Calculated properties

Crystal & Symmetry & Method & Formation energy per atom [eV per atom] \\
\hline
Sc$_{3}$AlO & Pm$\bar{3}$m & r²SCAN & -1.59 \\
Pd$_{6}$InGe & P4/mmm & r²SCAN & -0.41 \\
Tl$_{4}$InCl$_{5}$ & I4 & r2SCAN+rVV10 & -1.14 \\
Y$_{3}$ScPt$_{12}$ & P4/mmm & r²SCAN & -1.07 \\